Simulation summary

| crystal | space group | case | theory | remark | result | expt. |
|---|---|---|---|---|---|---|
| Th2ZrS6 | P-62m | - | DFT-r2SCAN | - | density 6.63 g/cm3; energy above the convex hull of competing phases 70 meV per atom; cohesive energy E_c 5.98 eV atom⁻¹ | - |
| zinc-blende BeSe | F-43m, No. 216 | - | DFT (LDA) | - | bulk modulus B_0 84 GPa | bulk modulus = 92 GPa (zincblende) |
| LiSb(BO3)2 | P63/m | - | DFT-r2SCAN | - | density 4.06 g/cm3; energy above the convex hull of competing phases 33 meV per atom; cohesive energy E_c 5.54 eV atom⁻¹ | - |
| rock-salt SrS | Fm-3m, No. 225 | +3.6% uniaxial strain along [111], other dimensions held | HSE06@PBE | - | theoretical band-gap energy 3.50 eV | unstrained SrS (rock salt, Fm-3m): band gap = 4.3 eV (indirect) |
| Sr2Y2Cu5Si | R3m, No. 160 | - | DFT-r2SCAN | - | enthalpy of formation -0.30 eV atom⁻¹ | - |
| WOF3 | C2, No. 5 | - | r²SCAN+U+rVV10 | - | site magnetic moment (max.) 0.39 Bohr magnetons; magnetisation μ_0M 0.18 T; E(lowest non-FM order) − E(FM) 3 meV per magnetic atom | - |
| Hg3OI | P-1, No. 2 | - | r²SCAN+rVV10 | - | density 8.67 g/cm3; energy above the convex hull of competing phases 30 meV per atom; cohesive energy E_c 1.58 eV atom⁻¹ | - |
| ordered Hg0.5Mg0.5Se | R3m, No. 160 | - | DFT (LDA) | - | V/N 26.9 Å³ per atom | - |
| L11 PtCu | R-3m | - | AM05 | - | electronic density of states near the Fermi level (within about 0.2 eV) 0.406 states/eV per atom; average Fermi velocity 7.658 10⁵ m/s; Drude plasma energy ħω_p averaged over directions 7.184 eV; unscreened plasma energy in the basal plane 8.053 eV; Drude ħω_p (c-axis component) 5.013 eV; orientation-averaged ρλ product 7.963 10⁻¹⁶ Ω m² | - |
| BeIn2F4 | Pnma | - | DFT-r2SCAN | - | enthalpy of formation -2.55 eV atom⁻¹ | - |
| antifluorite Na2O | - | - | DFT-PBE | - | Voigt-Reuss-Hill Poisson ratio ν_VRH 0.227; longitudinal sound velocity v_l (polycrystalline) 6.043 km/s; transverse elastic wave velocity in the polycrystal 3.594 km/s; Θ_D (elastic) 484.8 K | - |
| K2SnGeH6 | Pmc21, No. 26 | - | r²SCAN+rVV10 | - | density 2.69 g/cm3; energy above the convex hull of competing phases 18 meV per atom; cohesive energy E_c 2.50 eV atom⁻¹ | - |
| BiMgO2Br | P4mm, No. 99 | - | DFT-HSE06 | - | theoretical direct band gap 4.37 eV | - |
| fluorite-type PtGa2 | Fm-3m, No. 225 | - | DFT-r2SCAN | - | electron-phonon coupling constant λ 0.684; electron MFP at 300 K 8.045 nm | - |
| BeICl | Ima2 | - | r²SCAN+rVV10 | - | highest Γ-point phonon frequency without LO–TO splitting 626 cm-1; position of the strongest Raman peak between 120 and 400 cm⁻¹ 231 cm-1; scattering efficiency S of the strongest band at Raman shifts from 120 to 400 cm⁻¹ 152.1 10⁻⁹ per cm and steradian; Raman efficiency summed over all non-longitudinal modes between 120 and 400 cm⁻¹ 237.8 10⁻⁹ per cm and steradian; Raman area ratio A_peak/A_total (strongest peak within 120–400 cm⁻¹ over full spectrum) 37 % | - |
| cubic ZnSe | - | -2% uniaxial strain along [111] | DFT-PBEsol | - | transverse elastic wave velocity in the polycrystal 2.299 km/s; Θ_D (elastic) 273.1 K | unstrained ZnSe (F-43m): transverse speed of sound = 2.46 km/s, Debye temperature = 273 K |
| Sr(SCN)2 | C2/m, No. 12 | - | DFT-r2SCAN | without LO-TO splitting | highest-frequency Γ mode without LO–TO splitting 2110 cm-1 | - |
| CaAl2Ge2 | P-3m1, No. 164 | - | PBE+D3(BJ) | - | electronic density of states near the Fermi level (within about 0.2 eV) 0.116 states/eV per atom | - |
| LiF | Fm-3m | (001) surface, 17.6 Å film | DFT (LDA) | - | mean nearest-neighbor separation 1.944 Å; z_max − z_min of the slab's atomic positions 15.66 Å; shortest interatomic distance 1.917 Å | - |
| rock-salt BaS | Fm-3m | - | GW (G₀W₀@PBE) | - | theoretical band-gap energy 3.45 eV | band gap = 3.8 eV (rock salt) |
| MgTiN2 | R-3m, No. 166 | - | DFT-r2SCAN | - | density 4.26 g/cm3; cohesive energy E_c 5.56 eV atom⁻¹ | - |
| PbBrCl | P4/nmm | - | r²SCAN+rVV10 | - | density 6.51 g/cm3; energy above the convex hull of competing phases 43 meV per atom; cohesive energy E_c 3.20 eV atom⁻¹ | - |
| Rb2NiMnCl6 | P4/mmm, No. 123 | - | r²SCAN+U+rVV10 | - | density 3.45 g/cm3 | - |
| NaLuO2 | I41/amd | - | DFT-HSE06 | - | theoretical band-gap energy 5.83 eV | - |